| formula | space group | system | method | remark | result |
|---|---|---|---|---|---|
| HfTa5Mo4 | P4/mmm, #123 | - | DFT-r2SCAN | - | field gradient Vzz (Hf) -3.38 ×10²¹ V/m²; field gradient's asymmetry (Hf) 0.00; quadrupole coupling size (Hf) 276 MHz; highest NQR line (Hf) 59.1 MHz |
| Fm-3m Cu(110) deposited on R3c BaB2O4(11-20) | - | - | r2SCAN+rVV10 | - | shortest distance across 1.97 Å; interface dipole 2.35 eV |
| Rh2UO6 | P42/mnm | holes | HSE06 with spin–orbit coupling | - | highest power factor over relaxation time (300 K) 21 ×10¹⁰ W/(m K² s); highest power factor over relaxation time (600 K) 36 ×10¹⁰ W/(m K² s); highest power factor over relaxation time (900 K) 40 ×10¹⁰ W/(m K² s) |
| CaSn(SO4)3 | R3c | - | DFT-HSE06 | - | electronic permittivity 2.33; refractive index 1.53; birefringence 0.000; reflectance below the gap 0.043; electronic polarisability 19.0 Å³ per formula unit |
| P3_221 SiO2(10-10) deposited on Fm-3m Ir(111) | - | - | r2SCAN+rVV10 | an idealized interface; this method failed its lab check | inverse interface capacitance with relaxed ions -2.0 m²/F; added equivalent oxide thickness with relaxed ions -0.7 Å |
| AsS2 | P-3m1, #164 | - | rev-vdW-DF2 | - | bulk modulus 40 GPa |
| wurtz-stannite Ag2CdGeS4 | - | (010) face | r2SCAN+rVV10 | - | surface semilocal electron affinity 4.63 eV; surface semilocal ionisation energy 5.70 eV |
| CeY2PuO8 | Pmmm, #47 | - | DFT-r2SCAN | - | energy above hull 52 meV/atom; cohesive energy 6.63 eV/atom; density 7.53 g/cm³; formation energy with spin-orbit coupling -3.489 eV/atom |